Computed values

- pseudowollastonite (calcium metasilicate) (C2/c, no. 15), (1 1 2) surface plane, terminated by O (out of SiO₄), with Ca (out of CaSi), O, a half-occupied layer of Ca₂Si₂O₄, O, O, Si (out of CaSi), CaO₂, SiO₃ (out of SiO₄) and Ca₂SiO₂ beneath, from the bulk band edges: HSE06 hybrid DFT E_vac − E_CBM 1.74 eV
- Au1 Hf1 (P4/nmm, no. 129): PBEsol with spin–orbit coupling ħω_p 4.3 eV, rms electron speed at E_F 0.50 ×10⁶ m/s, N_↑(E_F) + N_↓(E_F) 0.53 per eV per atom, λ 0.26, transport EPC parameter 0.30, energy below which phonons contribute 50% of the transport coupling constant λ_tr 11 meV
- In2Al2P3Sb (Cm): r2SCAN meta-GGA lowest zone-centre optic mode frequency (negative when imaginary) 55.97 cm-1
- La4Cu3O4S4 (I-42m): r2SCAN meta-GGA CIE 1976 lightness 49, colour parameter a* 0.00, CIE b* -7, CIELAB chroma 7